| formula | symmetry | method | result |
|---|---|---|---|
| AuK2H3 | C2/c, No. 15 | r²SCAN | electric field gradient Vzz at K 2.17 ×10²¹ V/m²; EFG asymmetry (K) 0.18; absolute value of eQV_zz/h at the potassium nucleus 3.16 MHz; highest nuclear quadrupole resonance frequency of potassium 1.59 MHz |
| PbCsPSe4 | P21/m, No. 11 | r²SCAN+rVV10 | electric field gradient Vzz at P 0.35 ×10²¹ V/m²; EFG asymmetry (P) 0.41 |
| Ga2Ru3Hf2 | C2/m, No. 12 | r²SCAN | electric field gradient Vzz at Hf 17.1 ×10²¹ V/m²; EFG asymmetry (Hf) 0.34; absolute value of eQV_zz/h at the hafnium nucleus 1395 MHz; highest nuclear quadrupole resonance frequency of hafnium 295 MHz; electric field gradient Vzz at Ga -8.45 ×10²¹ V/m²; EFG asymmetry (Ga) 0.02 |
| K2Mn2C12O12·2H2O | P21/c, No. 14 | r²SCAN+rVV10 | electric field gradient Vzz at K 1.02 ×10²¹ V/m²; EFG asymmetry (K) 0.68; absolute value of eQV_zz/h at the potassium nucleus 1.49 MHz; highest nuclear quadrupole resonance frequency of potassium 0.802 MHz; electric field gradient Vzz at Mn 4.05 ×10²¹ V/m²; EFG asymmetry (Mn) 0.49 |
| Al6Ni5Mg | Cmmm, No. 65 | r²SCAN | electric field gradient Vzz at Mg 0.10 ×10²¹ V/m²; EFG asymmetry (Mg) 0.16; absolute value of eQV_zz/h at the magnesium nucleus 0.466 MHz; highest nuclear quadrupole resonance frequency of magnesium 0.139 MHz |
| Pd5Sc4Ca | P4/mmm, No. 123 | r²SCAN | electric field gradient Vzz at Ca -2.59 ×10²¹ V/m²; EFG asymmetry (Ca) 0.00; absolute value of eQV_zz/h at the calcium nucleus 2.55 MHz; highest nuclear quadrupole resonance frequency of calcium 0.547 MHz |
| Pd2CuCl6 | C2/c, No. 15 | r²SCAN+U+rVV10 | electric field gradient Vzz at Cu -8.00 ×10²¹ V/m²; EFG asymmetry (Cu) 0.03; absolute value of eQV_zz/h at the copper nucleus 42.5 MHz; highest nuclear quadrupole resonance frequency of copper 21.3 MHz |
| Rh5BaSb2 | Immm, No. 71 | r²SCAN | electric field gradient Vzz at Ba -1.52 ×10²¹ V/m²; EFG asymmetry (Ba) 0.07; absolute value of eQV_zz/h at the barium nucleus 8.67 MHz; highest nuclear quadrupole resonance frequency of barium 4.34 MHz; electric field gradient Vzz at Sb 12.1 ×10²¹ V/m²; EFG asymmetry (Sb) 0.11 |
| BeYRbTe3 | Cmcm, No. 63 | r²SCAN+rVV10 | electric field gradient Vzz at Rb -1.07 ×10²¹ V/m²; EFG asymmetry (Rb) 0.18; absolute value of eQV_zz/h at the rubidium nucleus 3.47 MHz; highest nuclear quadrupole resonance frequency of rubidium 1.74 MHz; electric field gradient Vzz at Y 3.00 ×10²¹ V/m²; EFG asymmetry (Y) 0.44 |
| CoFeScB2 | I-4m2, No. 119 | r²SCAN | electric field gradient Vzz at Co 2.13 ×10²¹ V/m²; EFG asymmetry (Co) 0.00; absolute value of eQV_zz/h at the cobalt nucleus 21.6 MHz; highest nuclear quadrupole resonance frequency of cobalt 4.63 MHz; electric field gradient Vzz at B 0.19 ×10²¹ V/m²; EFG asymmetry (B) 0.94 |
| MgY3C4 | Immm, No. 71 | r²SCAN | electric field gradient Vzz at Mg -1.23 ×10²¹ V/m²; EFG asymmetry (Mg) 0.47; absolute value of eQV_zz/h at the magnesium nucleus 5.90 MHz; highest nuclear quadrupole resonance frequency of magnesium 1.70 MHz; electric field gradient Vzz at C -2.02 ×10²¹ V/m²; EFG asymmetry (C) 0.38 |
| SnLaBa2Se5 | Cmc21, No. 36 | r²SCAN+rVV10 | electric field gradient Vzz at La 6.54 ×10²¹ V/m²; EFG asymmetry (La) 0.10; absolute value of eQV_zz/h at the lanthanum nucleus 32.6 MHz; highest nuclear quadrupole resonance frequency of lanthanum 6.98 MHz; electric field gradient Vzz at Sn 14.4 ×10²¹ V/m²; EFG asymmetry (Sn) 0.92 |